Computed values

Task: estimate the PET-MAD-S 1.6 (machine-learned potential) result for SrSnS2F in P4/nmm.
Answer: average volume per atom 21.5 Å^3/atom